DFT results

r2SCAN meta-GGA gives HgCd2Se2Te (space group Imm2, No. 44) a calculated band-gap energy of 0.31 eV.
HSE06+D3(BJ) gives Sb2Ga2SSe5 (space group P-3m1, No. 164) (+1% axial strain in the [11-20] direction) a calculated band-gap energy of 0.00 eV.
DFT-LDA predicts that Ti3CuRh2 (space group Cmmm, No. 65) (using the Rh2CuAl3 cell parameters) has a calculated band-gap energy of 0.00 eV.
RS-DDH gives KGaSe2 (space group C2/c) a calculated band-gap energy of 3.76 eV.